GaAlIn2Se4 [Cm, monoclinic]
functional: GGA-PBEsol
volume of the unit cell: 410.8 Å³
number of formula units Z: 2